According to Boltzmann equation in r2SCAN, with F's mass set to 79.9, EuF2 in Fm-3m (temperature: 300, mass of: F, mass: 79.9) has a r²SCAN BTE mode-averaged phonon linewidth normalized by frequency at 300 K with mass substitution on one element of 2.07 %, a share of κ_lat due to interband phonon tunnelling at 300 K (r2SCAN, Boltzmann equation, mass substitution on one element) of 3.09 %, a relative weight of four-phonon processes in the scattering of heat-conducting phonons at 300 K after changing the mass of one atomic species (r2SCAN Boltzmann transport) of 19.3 % and a phonon mean free path at 50% cumulative lattice thermal conductivity at 300 K (BTE, r2SCAN, one element's mass changed) of 12.5 nm.
At the Boltzmann equation in r2SCAN, with O's mass set to 64 level, CaFeOSe in Pnma (temperature: 300, mass of: O, mass: 64.0) shows a r²SCAN BTE mode-averaged phonon linewidth normalized by frequency at 300 K with mass substitution on one element of 1.77 %, a share of κ_lat due to interband phonon tunnelling at 300 K (r2SCAN, Boltzmann equation, mass substitution on one element) of 4.87 %, a relative weight of four-phonon processes in the scattering of heat-conducting phonons at 300 K after changing the mass of one atomic species (r2SCAN Boltzmann transport) of 9.7 % and a phonon mean free path at 50% cumulative lattice thermal conductivity at 300 K (BTE, r2SCAN, one element's mass changed) of 30.8 nm.